First-principles data

- MnRh$_4$CuAl$_2$ (P4/mmm): r2SCAN volume of the unit cell 105.8 Å³, number of formula units Z 1
- Nb$_3$W$_2$Mo$_2$ (Fmmm): r2SCAN volume of the unit cell (28 atoms) 465.0 Å³, volume per atom 16.61 Å³
- Nb$_3$Mo$_3$AgAl (R3): HSE06 volume of the unit cell (hexagonal axes, Z = 3) 392.3 Å³
- CaAl2S4 (I422): HSE06 volume of the unit cell 308.3 Å³, number of atoms in the cell 14
- rutile-type RuO$_2$: LDA volume of the unit cell 60.51 Å³, number of atoms in the cell 6
- SrC2N2S2 (C2/c): PBEsol volume of the unit cell (28 atoms) 519.9 Å³, volume per atom 18.57 Å³
- HfTiSi$_2$O$_8$ (I$\bar{4}$m2): PBEsol volume of the unit cell 246.0 Å³, number of atoms in the cell 24
- NbW$_2$Mo$_3$C$_6$ (P3m1): PBE volume of the unit cell 127.2 Å³, number of atoms in the cell 12
- Pb$_3$Si$_3$N$_8$ (P$\bar{6}$): PET-OMat-S (machine-learned potential) volume of the unit cell 197.6 Å³, number of formula units Z 1
- Fe$_6$Ga$_2$B (P$\bar{6}$2m): PET-OMat-S (machine-learned potential) volume of the unit cell (9 atoms) 103.7 Å³
- rock-salt LaAs: r2SCAN+rVV10 volume of the unit cell (Z = 4) 235.5 Å³
- ZnAuAg$_2$ (Pmm2): PBE volume of the unit cell (Z = 1) 68.29 Å³
- CaNp$_2$B$_6$ (Cmmm): r2SCAN volume of the unit cell (18 atoms) 214.0 Å³
- CuPt-ordered GaP$_{0.5}$As$_{0.5}$: PBEsol volume of the unit cell (hexagonal axes) 256.1 Å³, number of atoms in the cell 12
- Fe$_4$CoB$_2$Si (I4/mcm): PBE volume of the unit cell (Z = 4) 306.2 Å³
- RhH$_3$ (P4/nmm): r2SCAN volume of the unit cell (Z = 2) 58.48 Å³
- NiCu (Pm$\bar{3}$m): PET-OMat-S (machine-learned potential) volume of the unit cell 22.48 Å³, number of formula units Z 1
- RbN$_2$ (I4/mmm): LDA volume of the unit cell (6 atoms) 115.8 Å³
- Cs$_3$PO$_4$ (Imm2): PBEsol volume of the unit cell 348.6 Å³, number of atoms in the cell 16
- Al$_5$PAs$_4$ (R3m): GFN1-xTB (tight binding) volume of the unit cell (hexagonal axes) 647.6 Å³, number of formula units Z 3, volume per atom 21.59 Å³
- SrY$_2$P (R$\bar{3}$m): MACE-MPA-0 (machine-learned potential) volume of the unit cell (hexagonal axes) 404.9 Å³, number of atoms in the cell 12, volume per atom 33.74 Å³
- La$_5$Ta$_2$O$_{12}$ (C2/m): PBEsol volume of the unit cell (38 atoms) 579.8 Å³, volume per atom 15.26 Å³
- UFeB$_4$ (Cmmm): r2SCAN volume of the unit cell 230.9 Å³, number of atoms in the cell 24
- MgNb2B6 (P6/mmm): HSE06 volume of the unit cell (9 atoms) 81.62 Å³
- Nb$_2$Si (I4/mcm): HSE06 volume of the unit cell (Z = 4) 193.6 Å³, volume per atom 16.13 Å³
- Ti (Im-3m): PBE volume of the unit cell (2 atoms) 34.32 Å³, volume per atom 17.16 Å³
- TiPtSi (F-43m): PBEsol volume of the unit cell 198.9 Å³, number of formula units Z 4
- Ba3ZrOs2O9 (P63/mmc): r2SCAN volume of the unit cell (30 atoms) 419.4 Å³
- Pt3Pd3GeSi2 (P-62m): r2SCAN volume of the unit cell 133.2 Å³, number of formula units Z 1
- GeSb$_2$SeTe$_3$ (Imm2): PET-OMAD-S (machine-learned potential) volume of the unit cell 419.4 Å³, number of atoms in the cell 14
- Ti12Ir2CuNi (Fm-3): r2SCAN volume of the unit cell 986.5 Å³, number of formula units Z 4
- PbGa2NpBr8 (P2/m): r2SCAN+rVV10 volume of the unit cell 417.1 Å³, number of formula units Z 1